Calculated properties

r2SCAN gives Na₂HgPb in F4̄3m, no. 216 a cell volume V of 399.5 Å³ and a number of formula units Z of 4.
CHGNet 0.3.0 (machine-learned potential) predicts that Sr₂MoRhO₆ in R3̄, no. 148 has a volume of the unit cell (hexagonal axes, Z = 3) of 383.3 Å³ and a volume per atom of 12.78 Å³.
PBEsol predicts that Al₂In₂AsBi₃ in Pmm2, no. 25 has a unit cell volume (8 atoms) of 257.6 Å³.
PBEsol gives CuNiSn in P-62m a conventional cell volume (Z = 3) of 130.5 Å³.
r2SCAN predicts that Ti3Ir2Zn3 in P-62m has a unit cell volume of 125.1 Å³, a number of atoms in the cell of 8 and a volume per atom of 15.63 Å³.
r2SCAN+rVV10 gives RuIrO₄ in I4₁md, no. 109 a unit cell volume (Z = 4) of 250.2 Å³.
PET-MAD-S 1.6 (machine-learned potential) gives WTeMo₂O₁₂ in P4, no. 75 a unit cell volume of 210.9 Å³ and a number of atoms in the cell of 16.
MACE-MPA-0 (machine-learned potential) gives MoMnCo₆ in Amm2, no. 38 a conventional cell volume (Z = 2) of 182.8 Å³ and a volume per atom of 11.42 Å³.
LDA gives Al₂BiSbO₈ in Cmmm, no. 65 a cell volume V of 250.9 Å³ and a number of formula units Z of 2.
PBEsol gives B₂NP in I4̄2d, no. 122 a unit-cell volume of 136.0 Å³ and a number of atoms in the cell of 16.
r2SCAN predicts that beta-sodium aluminum dioxide has a conventional cell volume of 196.3 Å³ and a number of atoms in the cell of 16.
LAK gives ErVO₄ (erbium vanadate) in I4₁/amd, no. 141 a conventional cell volume of 316.8 Å³ and a number of atoms in the cell of 24.
RPBE gives cubic aluminium arsenide a cell volume V (Z = 4) of 195.0 Å³.
PBEsol predicts that Ag₁₂Sn₃Sb in Pmm2, no. 25 has a volume of the conventional unit cell (16 atoms) of 292.8 Å³.
PBEsol gives RbHgBiBr₃Cl₃ in P1, no. 1 a unit cell volume (9 atoms) of 322.4 Å³.
r2SCAN+D4+SOC predicts that HgSiF₆ (mercuric silicofluoride) in R3̄, no. 148 has a conventional cell volume (hexagonal axes, 24 atoms) of 293.0 Å³ and a volume per atom of 12.21 Å³.
SevenNet-l3i5 (machine-learned potential) gives Ge3Sn in P3m1 a cell volume V (8 atoms) of 211.8 Å³ and a volume per atom of 26.48 Å³.
PET-OMat-S (machine-learned potential) predicts that HgAlBSnO6 in R3 has a unit cell volume (hexagonal axes, 30 atoms) of 372.1 Å³.
r2SCAN predicts that Ca₂Sb₂O₇ (calcium pyroantimonate) in Imma, no. 74 has a conventional cell volume of 560.6 Å³ and a number of formula units Z of 4.
r2SCAN+rVV10 predicts that K3AuO in Pm-3m has a unit cell volume (5 atoms) of 138.8 Å³.
AM05 predicts that Ge₇Si₅ in Cm, no. 8 has a volume of the conventional unit cell (24 atoms) of 526.3 Å³ and a volume per atom of 21.93 Å³.
PBEsol predicts that Cu₃Ni₂ in C2/m, no. 12 has a unit cell volume of 109.3 Å³ and a number of atoms in the cell of 10.
r2SCAN gives YZrB4 in P6/mmm a unit cell volume of 66.84 Å³, a number of atoms in the cell of 6 and a volume per atom of 11.14 Å³.
PBEsol+U gives SrRh₂P₂ in P3₂21, no. 154 a volume of the unit cell of 271.2 Å³, a number of atoms in the cell of 15 and a volume per atom of 18.08 Å³.
r2SCAN+rVV10 predicts that BaCaPCl in R3m, no. 160 has a unit cell volume (hexagonal axes, Z = 3) of 357.6 Å³.
PET-MAD-S 1.6 (machine-learned potential) predicts that MgTlInZnF₆ in F4̄3m, no. 216 has a volume of the conventional unit cell of 549.4 Å³ and a number of formula units Z of 4.
PET-MAD-S 1.6 (machine-learned potential) predicts that Ge₃As₄ in P31c, no. 159 has a volume of the unit cell of 699.4 Å³, a number of formula units Z of 4 and a volume per atom of 24.98 Å³.
HSE06+D3 predicts that HfSSe in Cm, no. 8 has a unit cell volume of 726.4 Å³, a number of formula units Z of 10 and a volume per atom of 24.21 Å³.
rev-vdW-DF2 gives NaHS·H2O in C2/m a cell volume (Z = 4) of 361.2 Å³.
vdW-DF-cx predicts that LiAg₄F₅ in I4/m, no. 87 has a unit cell volume of 249.3 Å³ and a number of atoms in the cell of 20.
r2SCAN predicts that Sr₂ZrPt₃Sb₄ in P4̄m2, no. 115 has a volume of the unit cell (Z = 1) of 243.8 Å³.
r2SCAN predicts that CaMgAu₂ in Fm3̄m, no. 225 has a cell volume V (16 atoms) of 331.4 Å³ and a volume per atom of 20.71 Å³.